DFT results

compound & space group & system & functional & result & measured \\
\hline
Tl3Y2CrSe6 & C2/m, monoclinic & - & r²SCAN+rVV10 & EFG tensor eigenvalue Vzz for Y 2.04 ×10²¹ V/m²; ηQ(Y) 0.48; EFG tensor eigenvalue Vzz for Cr 1.39 ×10²¹ V/m²; ηQ(Cr) 0.67; magnitude of CQ(Cr) 5.05 MHz; highest Cr NQR frequency 2.71 MHz & - \\
LuNi2Si2 & I4/mmm & +2% uniaxial strain along [100], other dimensions held & DFT (PBEsol) & average DOS within approximately ±0.2 eV of the Fermi level 0.600 states/eV per atom; strain energy per atom 4.155 meV/atom; uniaxial stress σ (positive in tension) 4.748 GPa & - \\
Ti2Ta2VB6 & Cmmm & - & r2SCAN meta-GGA & resistivity–mean free path product along the worst axis 37.8 ×10⁻¹⁶ Ω m² & - \\
ordered W0.5Mo0.5Se2 & Cmm2, orthorhombic & - & HSE06 with spin–orbit coupling & thermoelectric power of the undoped crystal parallel to the a axis at 900 K 17 μV/K; b-axis Seebeck coefficient αb (undoped, T = 900 K) -298 μV/K; thermopower S (undoped, c direction, 900 K) -10 μV/K & - \\
In2MoO6 & P4_2/mnm, tetragonal & neutral vacant O site (VO), O-rich & r2SCAN meta-GGA & E_form 2.20 eV & - \\
TaPd3 & Pmmn, orthorhombic & (001) surface, 9.7 Å thick film & MS-PBEl & WF 4.70 eV & - \\
spinel cadmium thiochromite & Fd-3m, cubic & - & DFT (PBEsol) & εs 13.8 & static permittivity 9.79 (spinel, 300 K) \\
HfZr2S3Se3 & P3m1, trigonal & - & rVV10 & elastic constant C13 11.49 GPa; elastic constant C33 43.00 GPa; elastic constant C44 10.41 GPa; Voigt-Reuss-Hill Poisson ratio ν_VRH 0.241 & - \\
InAl4PAs4 & Imm2, orthorhombic & - & DFT (PBEsol) & formation energy from the elements -0.40 eV/atom & - \\
MgPd2Al & P4/mmm, tetragonal & - & r2SCAN meta-GGA & Mg–Pd nearest-neighbor distance 2.68 Å; Pd–Al nearest-neighbor distance 2.68 Å & - \\
GaAl2N3 & Cc, monoclinic & T = 600 K & r2SCAN meta-GGA & median phonon MFP for thermal transport 140 nm; median speed of heat-carrying phonons 5.4 km s⁻¹; median phonon lifetime (heat-carrying modes) 24 ps & - \\
Cs3Tb2Br9 & R-3c & - & r²SCAN+rVV10 & constant-volume specific heat capacity at 298 K 0.238 J/(g K) & - \\
MnCoAs & P-62m & - & r2SCAN meta-GGA & magnetization 1.27 T; electron spin polarisation at εF -5 % & - \\
MgIr2Sn2 & Pmmn, orthorhombic & - & r2SCAN meta-GGA & atomic volume 18.8 Å^3/atom & - \\
BaCu3Se3 & Pm-3n, cubic & - & r2SCAN meta-GGA & formation energy from the elements -0.80 eV/atom & - \\
PTeS3 & P2_1/c, monoclinic & - & r²SCAN+rVV10 & monolayer electron affinity χ 3.89 eV; monolayer thickness excluding van der Waals radii 4.45 Å; interlayer d-spacing of the bulk 5.32 Å; shortest interlayer contact 3.38 Å & - \\